Calculated properties

With hybrid DFT (HSE06), we obtain for Sr₂ZnTeO₆ (space group C2/m) a total spin moment of 0.00 μB/formula unit.
With PBE+U, we obtain for LiCoRhF6 (space group P42nm) (remark: other calculations of this phase find no net moment) a net magnetic moment of 3.00 μB per formula unit.
Calculations on Ga2SiTe (space group I-42d) with hybrid DFT (HSE06) yield a magnetic moment of 0.00 μB per formula unit.
Calculations on LaC₃O (space group P3̄m1) with r2SCAN+rVV10 yield a net magnetic moment of 0.00 μB/formula unit.
With DFT-PBE, we obtain for TaWTe (space group P4/nmm) a magnetic moment of 0.00 μB per formula unit.
Calculations on Ti₂TaC₂ (space group C2/c) with DFT (LDA) yield a net moment per formula unit of 0.00 μB.
Calculations on Ba2RhGa (space group R3m) with r2SCAN+rVV10 (remark: the magnetic order is undecided) yield a magnetic moment of 0.38 μB per formula unit.
With rev-vdW-DF2, we obtain for Ti₂Si₃C₃Sn₂ (space group R3m) (remark: another spin order may be lower) a net moment per formula unit of 0.56 μB.